Simulation summary

* Tl2HfSe3 (P21/m), at 300 K: r²SCAN+rVV10 frequency below which heat is carried in 100 nm grains (50%) 27 cm-1, frequency below which heat is carried in 100 nm grains (90%) 135 cm-1
* AlGa2AsTe3 (Cm), at 600 kelvin: r²SCAN+rVV10 frequency below which heat is carried in 100 nm grains (50%) 52 cm-1, frequency below which heat is carried in 100 nm grains (90%) 95 cm-1
* ZnFeAlO4 (Imma), at 300 K: r²SCAN+U frequency below which heat is carried in 100 nm grains (50%) 109 cm-1, frequency below which heat is carried in 100 nm grains (90%) 284 cm-1
* wülfingite (zinc dihydroxide), at 300 kelvin: DFT-r2SCAN frequency below which heat is carried in 100 nm grains (50%) 56 cm-1, frequency below which heat is carried in 100 nm grains (90%) 111 cm-1
* Cu2Ge3O8 (C2/m), at 300 kelvin: DFT-r2SCAN frequency below which heat is carried in 100 nm grains (50%) 93 cm-1, frequency below which heat is carried in 100 nm grains (90%) 265 cm-1
* SnZnCu2Se3S (P1), at 300 kelvin: DFT-r2SCAN frequency below which heat is carried in 100 nm grains (50%) 45 cm-1, frequency below which heat is carried in 100 nm grains (90%) 84 cm-1
* BaB2C2 (I4/mcm), at 600 kelvin: DFT-r2SCAN frequency below which heat is carried in 100 nm grains (50%) 358 cm-1, frequency below which heat is carried in 100 nm grains (90%) 684 cm-1
* Ga2TeSe4 (I4/m), at 300 kelvin: r²SCAN+rVV10 frequency below which heat is carried in 100 nm grains (50%) 51 cm-1, frequency below which heat is carried in 100 nm grains (90%) 141 cm-1
* gallium monosulfide (GaS) (C2/m), at 300 kelvin: r²SCAN+rVV10 frequency below which heat is carried in 100 nm grains (50%) 76 cm-1, frequency below which heat is carried in 100 nm grains (90%) 130 cm-1
* GdCs3Sb2O6 (P-3m1), at 600 kelvin: DFT-r2SCAN frequency below which heat is carried in 100 nm grains (50%) 39 cm-1, frequency below which heat is carried in 100 nm grains (90%) 188 cm-1
* BeB2C2 (Pmmn), at 600 kelvin: DFT-r2SCAN frequency below which heat is carried in 100 nm grains (50%) 272 cm-1, frequency below which heat is carried in 100 nm grains (90%) 736 cm-1
* gadolinite-(Y) (FeBe2Y2Si2O10), at 300 kelvin: r²SCAN+U frequency below which heat is carried in 100 nm grains (50%) 94 cm-1, frequency below which heat is carried in 100 nm grains (90%) 328 cm-1
* Cr4BaS7 (P21/c), at 600 kelvin: DFT-r2SCAN frequency below which heat is carried in 100 nm grains (50%) 84 cm-1, frequency below which heat is carried in 100 nm grains (90%) 212 cm-1
* potassium monosilicide (KSi) (P-43n), at 300 kelvin: DFT-r2SCAN frequency below which heat is carried in 100 nm grains (50%) 29 cm-1, frequency below which heat is carried in 100 nm grains (90%) 65 cm-1
* ordered Hf0.875Zr0.125O2 (P-1), at 600 kelvin: DFT-r2SCAN frequency below which heat is carried in 100 nm grains (50%) 78 cm-1, frequency below which heat is carried in 100 nm grains (90%) 410 cm-1
* Ca8N4S (F-43m), at 600 kelvin: DFT-r2SCAN frequency below which heat is carried in 100 nm grains (50%) 58 cm-1, frequency below which heat is carried in 100 nm grains (90%) 179 cm-1
* magnesium telluride (MgTe) (Fm-3m), at 300 kelvin: r²SCAN+rVV10 frequency below which heat is carried in 100 nm grains (50%) 64 cm-1, frequency below which heat is carried in 100 nm grains (90%) 106 cm-1
* copper tungsten sulfide (Cu2WS4) (P-42m), at 600 kelvin: r²SCAN+rVV10 frequency below which heat is carried in 100 nm grains (50%) 52 cm-1, frequency below which heat is carried in 100 nm grains (90%) 110 cm-1
* CaMgIn4S8 (R3m), at 300 K: DFT-r2SCAN frequency below which heat is carried in 100 nm grains (50%) 38 cm-1, frequency below which heat is carried in 100 nm grains (90%) 127 cm-1
* TiBa3S5 (I4/mcm), at 300 kelvin: r²SCAN+rVV10 frequency below which heat is carried in 100 nm grains (50%) 49 cm-1, frequency below which heat is carried in 100 nm grains (90%) 185 cm-1
* AgCuFeF6 (C2/c), at 300 K: r²SCAN+U frequency below which heat is carried in 100 nm grains (50%) 47 cm-1, frequency below which heat is carried in 100 nm grains (90%) 195 cm-1
* CuBa2TeO6 (I4/mmm), at 300 kelvin: DFT-r2SCAN frequency below which heat is carried in 100 nm grains (50%) 97 cm-1, frequency below which heat is carried in 100 nm grains (90%) 335 cm-1
* Sr5Sb3F (I4/mcm), at 600 kelvin: r²SCAN+rVV10 frequency below which heat is carried in 100 nm grains (50%) 44 cm-1, frequency below which heat is carried in 100 nm grains (90%) 118 cm-1
* CuAlSeS (I212121), at 600 K: DFT-r2SCAN frequency below which heat is carried in 100 nm grains (50%) 44 cm-1, frequency below which heat is carried in 100 nm grains (90%) 117 cm-1